magnesium indium hafnium oxide MgIn$_{2}$HfO$_{6}$ (R3), -3% uniaxial strain along [11-20]
functional: hybrid DFT (HSE06)
average volume per atom: 12.0 A^3/atom

Sr$_{2}$PdZn$_{2}$ intermetallic (C2/m)
functional: DFT (r2SCAN)
average volume per atom: 26.1 A^3/atom

Sn(HF$_{2}$)F$_{3}$ (C2/c)
functional: r²SCAN+rVV10
average volume per atom: 12.0 A^3/atom

Hf4O (Fdd2)
functional: MACE-MPA-0 (machine-learned potential)
average volume per atom: 18.4 A^3/atom

ScMnCu$_{4}$Al$_{2}$ intermetallic (P4/mmm)
functional: DFT (r2SCAN)
average volume per atom: 13.8 A^3/atom

NaHCl$_{2}$ (Pnnm), +4.5% uniaxial strain along [010]
functional: DFT-PBEsol
average volume per atom: 21.1 A^3/atom

ScPtZn (P-62m)
functional: PET-OMAD-S (machine-learned potential)
average volume per atom: 16.8 A^3/atom

InGaPAs (P3m1), +1.6% biaxial strain in the (10-10) plane
functional: hybrid DFT (HSE06)
average volume per atom: 24.9 A^3/atom

Ti$_{10}$Mn$_{8}$FeMo intermetallic (I4/mmm)
functional: MACE-MPA-0 (machine-learned potential)
average volume per atom: 13.5 A^3/atom

Cu2PtSi (C2/c)
functional: DFT (r2SCAN)
average volume per atom: 12.8 A^3/atom

copper gold titanium selenide CuAu$_{2}$TiSe$_{4}$ (R$\bar{3}$m)
functional: r²SCAN+rVV10
average volume per atom: 20.4 A^3/atom

C$_{10}$H$_{14}$Br$_{2}$ClN (P$\bar{1}$)
functional: r²SCAN+rVV10
average volume per atom: 10.5 A^3/atom